DFT results

optB88-vdW gives PdPtTa₂ [Cmmm, no. 65] (+1.5% biaxial strain in the (001) plane) a lowest optical phonon at the zone centre (negative if imaginary) of 58.33 cm⁻¹. DFT-PBEsol gives HfNi2P2 [P-3m1] a lowest optical phonon at the zone centre (negative if imaginary) of 143.6 cm⁻¹, a resistivity from phonons at 300 K (in the basal plane) of 20.91 μΩ cm, a resistivity from phonons at 300 K (along c) of 19.00 μΩ cm, an electron-phonon coupling constant λ of 0.491 and an electrons' mean free path at 300 K of 4.559 nm. PET-OMat-S (machine-learned potential) predicts that Tl₂BaSe₄ [Cccm, no. 66] has a lowest optical phonon at the zone centre (negative if imaginary) of 25.15 cm⁻¹. DFT-r2SCAN gives Zn₃HgCdS₅ [Imm2, no. 44] a lowest optical phonon at the zone centre (negative if imaginary) of 27.04 cm⁻¹, a mean lattice thermal conductivity at 300 K of 2.963 W/(m K) and a mean lattice thermal conductivity at 300 K with a single isotope of each element of 3.062 W/(m K). PET-OMAD-S (machine-learned potential) predicts that AlZnSbS [R3m, no. 160] has a lowest optical phonon at the zone centre (negative if imaginary) of 56.97 cm⁻¹, a mean lattice thermal conductivity at 300 K of 6.538 W/(m K), a lattice thermal conductivity across the c axis at 300 K of 5.784 W/(m K), a lattice thermal conductivity along the c axis at 300 K of 8.048 W/(m K) and a mean lattice thermal conductivity at 300 K with a single isotope of each element of 6.630 W/(m K). SevenNet-l3i5 (machine-learned potential) gives NbRbSe₃ [Cmc2₁, no. 36] (-1% biaxial strain in the (001) plane) a lowest optical phonon at the zone centre (negative if imaginary) of 14.67 cm⁻¹. DFT-PBEsol predicts that RhIrNiW [I-4m2, no. 119] has a lowest optical phonon at the zone centre (negative if imaginary) of 143.9 cm⁻¹. DFT-HSE06 gives Al₃Nb [Pm-3m, no. 221] a lowest optical phonon at the zone centre (negative if imaginary) of 213.9 cm⁻¹. DFT-HSE06 predicts that ZnCd₂MgO₄ [R3m, no. 160] has a lowest optical phonon at the zone centre (negative if imaginary) of 38.07 cm⁻¹. DFT-r2SCAN predicts that Bi₃YO₄Se₂ [Amm2, no. 38] (-0.5% biaxial strain in the (001) plane) has a lowest optical phonon at the zone centre (negative if imaginary) of 56.46 cm⁻¹, a mean electronic relative permittivity of 8.980 and a long-wavelength refractive index (mean over directions) of 2.997. DFT-r2SCAN predicts that SnGe5N8 [F-43m] (-1.6% biaxial strain in the (001) plane) has a lowest optical phonon at the zone centre (negative if imaginary) of 150.4 cm⁻¹, a mean lattice thermal conductivity at 300 K of 34.27 W/(m K), a lattice thermal conductivity across the c axis at 300 K of 33.94 W/(m K), a lattice thermal conductivity along the c axis at 300 K of 34.92 W/(m K) and a mean lattice thermal conductivity at 300 K with a single isotope of each element of 36.11 W/(m K). MACE-MPA-0 (machine-learned potential) predicts that Ta₂BaK₂O₇ [I4/mmm, no. 139] (at 8 GPa) has a lowest optical phonon at the zone centre (negative if imaginary) of 69.43 cm⁻¹.